Computed values

According to MACE-MPA-0 (machine-learned potential), GeSi$_{3}$O$_{8}$ (C2) has a unit cell volume of 376.9 Å³ and a number of formula units Z of 2.
According to HSE06+D3, B2 LuPd has a unit cell volume of 38.54 Å³, a number of formula units Z of 1 and a volume per atom of 19.27 Å³.